Computed values

Sr3Ca2 (R-3m) by DFT-r2SCAN => conventional cell volume (hexagonal axes) 769.7 Å³, number of formula units Z 3
MnCo2Al2Ga2 (P4mm) by PET-OMat-S (machine-learned potential) => unit cell volume 94.00 Å³, number of formula units Z 1, volume per atom 13.43 Å³
PtSSe (P-6m2) by PBE+D3(BJ) => unit cell volume 112.3 Å³, number of atoms in the cell 6, volume per atom 18.71 Å³
W (P6/mmm) by DFT-r2SCAN => unit-cell volume 48.86 Å³, number of atoms in the cell 3
Rb4CsH5 (R-3m) by PET-MAD-S 1.6 (machine-learned potential) => volume of the unit cell (hexagonal axes) 830.0 Å³, number of formula units Z 3
SrEu(CO3)2 (Pm) by r²SCAN+rVV10 => unit cell volume 129.3 Å³, number of atoms in the cell 10
ZrVGe (P4/nmm) by DFT-PBEsol => unit cell volume (6 atoms) 98.59 Å³, volume per atom 16.43 Å³
Cs2Mg4GeSb2 (I4/mmm) by DFT-r2SCAN => volume of the conventional unit cell (Z = 2) 561.2 Å³